Simulation summary

Task: estimate the PET-OMAD-S (machine-learned potential) result for AuSn3 (Pm-3m, No. 221).
Answer: unit cell volume 94.67 Å³ and number of atoms in the cell 4

Q: What does r²SCAN give for SrCaPt2Zn (Imm2, No. 44)?
A: The unit cell volume is 221.4 Å³ and the number of atoms in the cell is 10.

Q: What does rigid-ion Morse (force field) give for MgAl2SnO6 (R3, No. 146)?
A: The volume of the conventional unit cell (hexagonal axes, Z = 3) is 292.9 Å³ and the volume per atom is 9.762 Å³.

Task: estimate the PET-OMAD-S (machine-learned potential) result for BaSrScNbO6 (P4/nmm, No. 129).
Answer: unit cell volume (Z = 2) 269.9 Å³

Task: estimate the PW91 result for tantalum monophosphide (P-6m2, No. 187).
Answer: unit cell volume 31.90 Å³ and number of atoms in the cell 2

Task: estimate the r²SCAN result for GaAl2P3 (P3m1, No. 156).
Answer: unit cell volume (6 atoms) 122.8 Å³

Task: estimate the SevenNet-0 (machine-learned potential) result for RbO3I (R3m, No. 160).
Answer: volume of the conventional unit cell (hexagonal axes) 299.4 Å³, number of formula units Z 3 and volume per atom 19.96 Å³

Task: estimate the PET-OMat-S (machine-learned potential) result for Hf2Al (Amm2, No. 38).
Answer: cell volume V (12 atoms) 245.1 Å³